{"formula": "BaSrGa2F10", "sg": "C2, #5", "xc": "SevenNet-l3i5 (machine-learned potential)", "unit cell volume [Å³]": 480.0, "number of atoms in the cell": 28}
{"formula": "CaBiO3", "sg": "R-3, #148", "xc": "r²SCAN", "unit cell volume (hexagonal axes) [Å³]": 453.4, "number of atoms in the cell": 30}
{"formula": "In2SeS", "sg": "R3m", "xc": "PET-OMAD-S+D3(BJ) (machine-learned potential)", "cell volume V (hexagonal axes, 12 atoms) [Å³]": 311.2, "volume per atom [Å³]": 25.94}
{"formula": "Hg2SSe", "sg": "Cm, #8", "xc": "SevenNet-0 (machine-learned potential)", "cell volume [Å³]": 694.5, "number of formula units Z": 6}
{"formula": "Hf2ZrWC4", "sg": "C2/m, #12", "xc": "PET-MAD-S 1.6 (machine-learned potential)", "cell volume V (Z = 2) [Å³]": 191.3}
{"formula": "Na2WO4", "sg": "Fddd, #70", "xc": "r²SCAN", "volume of the conventional unit cell (56 atoms) [Å³]": 845.0}
{"formula": "Mn5FeIr6", "sg": "Cmmm", "xc": "r²SCAN", "volume of the unit cell [Å³]": 324.5, "number of atoms in the cell": 24}
{"formula": "RbAg2Br6", "sg": "C2/m", "xc": "r2SCAN+rVV10", "volume of the conventional unit cell (18 atoms) [Å³]": 609.1}